formula; space group; case; lab value; method; remark; result
geikielite (MgTiO₃); -; -; band gap = 3.7 eV (geikielite); GW (G0W0@r2SCAN); -; "theoretical Eg (direct) 5.93 eV; quasi-particle pole strength at the valence band top 0.75; Z factor at the conduction band edge 0.75"
C6H4N2O; P21/c; -; -; hybrid DFT (HSE06); -; theoretical band gap Eg 3.38 eV
MgSc₂Se₄ spinel; -; Se vacancy; -; r2SCAN with HSE06 band edges; further charges may be stable; "E(2+/0) - E_VBM 1.84 eV; E_CBM - E(2+/0) 0.19 eV"
tetragonal YNbO₄; I4₁/a; Y-site Zr; -; hybrid DFT (HSE06); further charges may be stable; "E(+/0) - E_VBM 4.48 eV; E_CBM - E(+/0) 0.98 eV"